Computed values

crystal, symmetry, method, result
Ga₇N₃Sb₃As, "P1, no. 1", DFT-PBEsol, unit-cell volume 262.0 Å³; number of atoms in the cell 14
HfLaSbO₆, "P2₁/c, no. 14", r2SCAN+rVV10, cell volume V 479.2 Å³; number of formula units Z 4
Cs2HfCl6, Fm-3m, MACE-MPA-0 (machine-learned potential), conventional cell volume 1256 Å³; number of formula units Z 4
ZrHfS₄, "I4̄m2, no. 119", DFT-PBE, volume of the conventional unit cell 290.0 Å³; number of formula units Z 2
Mo₂WO₆, "P4₂nm, no. 102", r2SCAN+U, unit-cell volume 210.1 Å³; number of formula units Z 2
Ge₃ZrO₈, "I4̄2m, no. 121", DFT-PBEsol, unit cell volume 240.9 Å³; number of formula units Z 2
Mn₂Cr₄CAs, "P3̄m1, no. 164", DFT-PBEsol, cell volume 88.21 Å³; number of atoms in the cell 8
CsIO₃, "R3m, no. 160", DFT-r2SCAN, unit cell volume (hexagonal axes) 309.3 Å³; number of formula units Z 3
PdCo₂Y₄, "C2/m, no. 12", PET-OMat-S (machine-learned potential), unit cell volume (Z = 2) 307.4 Å³
Al₄Se₃S, "P3m1, no. 156", DFT (LDA), cell volume 187.1 Å³; number of formula units Z 1
Mg2SiGeO6, Cm, rigid-ion Morse (force field), volume of the unit cell 197.9 Å³; number of atoms in the cell 20
Al₂Cu₃RhTi₂, "P3m1, no. 156", PET-OMat-S (machine-learned potential), conventional cell volume 116.3 Å³; number of atoms in the cell 8; volume per atom 14.53 Å³
SrRuIrO6, P312, DFT-PBEsol, unit cell volume 123.2 Å³; number of formula units Z 1
Ga₃Se₂S, "Cm, no. 8", PET-OMat-S+D3(BJ) (machine-learned potential), volume of the unit cell 565.3 Å³; number of formula units Z 4
SnIn₂Ag₂Sb, "P4̄m2, no. 115", DFT-HSE06, conventional cell volume (6 atoms) 151.6 Å³; volume per atom 25.26 Å³
Pb₂MnPtO₆, "R3̄, no. 148", DFT-r2SCAN, volume of the conventional unit cell (hexagonal axes) 364.4 Å³; number of atoms in the cell 30; volume per atom 12.15 Å³
SnCu₃O₄, "P1̄, no. 2", r2SCAN+rVV10, unit cell volume 195.0 Å³; number of atoms in the cell 16
FeLiAsO₄, "Pc, no. 7", r2SCAN+U, unit cell volume 187.0 Å³; number of formula units Z 2; volume per atom 13.36 Å³
PbHgSSe, P3m1, DFT-r2SCAN, cell volume (Z = 1) 114.3 Å³
AlZnRh₄Sc₂, "P4/mmm, no. 123", DFT-HSE06, conventional cell volume 118.1 Å³; number of atoms in the cell 8; volume per atom 14.76 Å³
NiMoZrSi₃, "Amm2, no. 38", HSEsol, unit cell volume 174.2 Å³; number of formula units Z 2
Mg₆TeS₅, "Cm, no. 8", HSE06+D3(BJ), unit cell volume (24 atoms) 566.7 Å³
Mg5SSe4, R3m, optB88-vdW, unit cell volume (hexagonal axes) 772.1 Å³; number of atoms in the cell 30; volume per atom 25.74 Å³
Ba₂OI₂, "Ibam, no. 72", PBE+D3, unit cell volume 703.1 Å³; number of formula units Z 4; volume per atom 35.16 Å³
TiZrRb₄P₄, "I222, no. 23", PET-OMat-S (machine-learned potential), unit-cell volume 683.5 Å³; number of formula units Z 2; volume per atom 34.18 Å³
hcp Sc, P63/mmc, MACE-MPA-0 (machine-learned potential), unit cell volume (2 atoms) 48.63 Å³; volume per atom 24.32 Å³
AuIn, P3m1, MACE-MPA-0 (machine-learned potential), cell volume (Z = 2) 96.69 Å³; volume per atom 24.17 Å³
AlLu, "Pm3̄m, no. 221", PET-OMAD-S (machine-learned potential), unit cell volume 42.31 Å³; number of formula units Z 1
KGe₂N₃, "Cmc2₁, no. 36", DFT-HSE06, unit cell volume (Z = 4) 312.2 Å³
PdCd3, P63/mmc, N12, unit cell volume (Z = 2) 158.7 Å³; volume per atom 19.84 Å³
La₄B₂N₅, "C2/m, no. 12", PET-OMat-S (machine-learned potential), unit cell volume 330.6 Å³; number of atoms in the cell 22
Ni₂MgO₃, "Immm, no. 71", r2SCAN+U, unit cell volume (12 atoms) 110.2 Å³; volume per atom 9.180 Å³